r²SCAN gives InIr<sub>2</sub>Sc<sub>3</sub> (P4/mmm) a shear modulus of 63.7 GPa, a Young's modulus of elasticity of 161 GPa, a Poisson ratio of 0.26, a theoretical density of 9.39 g/cm³, an incompressibility K of 110 GPa and a universal elastic anisotropy index of 0.42. r²SCAN predicts that CrCuRh<sub>2</sub> (P4/mmm) has a shear modulus of 88.9 GPa, a Young's modulus of elasticity of 233 GPa, a Poisson ratio of 0.31, a theoretical density of 10.2 g/cm³, an incompressibility K of 202 GPa and a universal elastic anisotropy index of 1.2. r²SCAN gives AgCu<sub>2</sub>Sn<sub>4</sub> (R-3m) a shear modulus of 25.6 GPa, a Young's modulus of elasticity of 69.0 GPa, a Poisson ratio of 0.35, a theoretical density of 7.89 g/cm³, an incompressibility K of 74.5 GPa and a universal elastic anisotropy index of 0.49. r2SCAN+rVV10 predicts that Cd<sub>5</sub>S<sub>4</sub>Te (I-4m2) has a shear modulus of 15.0 GPa, a Young's modulus of elasticity of 41.4 GPa, a Poisson ratio of 0.38, a theoretical density of 5.08 g/cm³, an incompressibility K of 57.8 GPa and a universal elastic anisotropy index of 1.3. r2SCAN+rVV10 predicts that Bi<sub>4</sub>HfSc<sub>3</sub> (Cmmm) has a shear modulus of 40.7 GPa, a Young's modulus of elasticity of 103 GPa, a Poisson ratio of 0.26, a theoretical density of 9.02 g/cm³, an incompressibility K of 72.3 GPa and a universal elastic anisotropy index of 1.3. r2SCAN+rVV10 gives BeNa<sub>2</sub>S<sub>2</sub> (Ibam) a shear modulus of 23 GPa and a Young's modulus of elasticity of 59 GPa. r²SCAN predicts that Ta4MnFe2Co3Si2 (Amm2) has a shear modulus of 134 GPa and a Young's modulus of elasticity of 337 GPa. r²SCAN predicts that Al<sub>2</sub>Ni<sub>6</sub>Zr<sub>3</sub> (Im-3m) has a shear modulus of 81.7 GPa, a Young's modulus of elasticity of 209 GPa, a Poisson ratio of 0.28, a theoretical density of 7.25 g/cm³, an incompressibility K of 158 GPa and a universal elastic anisotropy index of 0.35. PBEsol predicts that CuMg<sub>3</sub>Pd (Cmcm) has a shear modulus of 32 GPa and a Young's modulus of elasticity of 83 GPa. r2SCAN+rVV10 gives TeSe (P1) a shear modulus of 14 GPa and a Young's modulus of elasticity of 35 GPa. r2SCAN+rVV10 gives Ac<sub>11</sub>RaSb<sub>4</sub>Te<sub>8</sub> (Pmmm) a shear modulus of 26 GPa and a Young's modulus of elasticity of 68 GPa. r²SCAN predicts that Rh<sub>3</sub>Sr<sub>4</sub>Zn (Pmm2) has a shear modulus of 19.2 GPa, a Young's modulus of elasticity of 49.9 GPa, a Poisson ratio of 0.30, a theoretical density of 5.39 g/cm³, an incompressibility K of 40.2 GPa and a universal elastic anisotropy index of 0.76. r²SCAN predicts that Ba<sub>12</sub>O<sub>19</sub>V<sub>4</sub> (C2/m) has a shear modulus of 36 GPa and a Young's modulus of elasticity of 92 GPa. r²SCAN gives Cs<sub>4</sub>PtS (P4/mmm) a shear modulus of 5.5 GPa, a Young's modulus of elasticity of 14.8 GPa, a Poisson ratio of 0.33, a theoretical density of 4.67 g/cm³, an incompressibility K of 14.7 GPa and a universal elastic anisotropy index of 0.73. r²SCAN predicts that AgCaGa<sub>2</sub>Zn (I-4m2) has a shear modulus of 26.4 GPa, a Young's modulus of elasticity of 70.0 GPa, a Poisson ratio of 0.33, a theoretical density of 5.95 g/cm³, an incompressibility K of 66.4 GPa and a universal elastic anisotropy index of 0.23. r²SCAN predicts that CoCuIn<sub>4</sub>Sc<sub>2</sub> (Amm2) has a shear modulus of 38.4 GPa, a Young's modulus of elasticity of 100 GPa, a Poisson ratio of 0.30, a theoretical density of 7.23 g/cm³, an incompressibility K of 84.0 GPa and a universal elastic anisotropy index of 2.7. r²SCAN predicts that B<sub>2</sub>Ru<sub>3</sub>Th (P6/mmm) has a shear modulus of 110 GPa, a Young's modulus of elasticity of 286 GPa, a Poisson ratio of 0.30, a theoretical density of 11.4 g/cm³, an incompressibility K of 242 GPa and a universal elastic anisotropy index of 0.20. r²SCAN gives LaScSi (I4/mmm) a shear modulus of 43.1 GPa, a Young's modulus of elasticity of 106 GPa, a Poisson ratio of 0.23, a theoretical density of 4.56 g/cm³, an incompressibility K of 65.0 GPa and a universal elastic anisotropy index of 0.24. r²SCAN predicts that Ba<sub>4</sub>In<sub>5</sub>SnSr (P-6m2) has a shear modulus of 16.8 GPa, a Young's modulus of elasticity of 42.6 GPa, a Poisson ratio of 0.27, a theoretical density of 5.66 g/cm³, an incompressibility K of 30.7 GPa and a universal elastic anisotropy index of 0.13. r²SCAN gives Mg14AgAl (P4/mmm) a shear modulus of 15.8 GPa, a Young's modulus of elasticity of 42.3 GPa, a Poisson ratio of 0.34, a theoretical density of 2.30 g/cm³, an incompressibility K of 43.7 GPa and a universal elastic anisotropy index of 8.7. r2SCAN+rVV10 gives N<sub>2</sub>S<sub>2</sub>Te (C2/m) a shear modulus of 10.6 GPa, a Young's modulus of elasticity of 26.2 GPa, a Poisson ratio of 0.24, a theoretical density of 3.10 g/cm³, an incompressibility K of 11.3 GPa and a universal elastic anisotropy index of 7.5. r2SCAN+rVV10 predicts that As<sub>4</sub>Cd<sub>4</sub>Sn (P-43m) has a shear modulus of 16 GPa and a Young's modulus of elasticity of 44 GPa. r²SCAN gives Cu<sub>2</sub>O<sub>6</sub>Sr<sub>3</sub> (I4/mmm) a shear modulus of 61.1 GPa, a Young's modulus of elasticity of 156 GPa, a Poisson ratio of 0.28, a theoretical density of 5.50 g/cm³, an incompressibility K of 117 GPa and a universal elastic anisotropy index of 0.26. r²SCAN gives Sc2RhSi2 (C2/m) a shear modulus of 77.3 GPa, a Young's modulus of elasticity of 193 GPa, a Poisson ratio of 0.25, a theoretical density of 4.86 g/cm³, an incompressibility K of 129 GPa and a universal elastic anisotropy index of 0.09.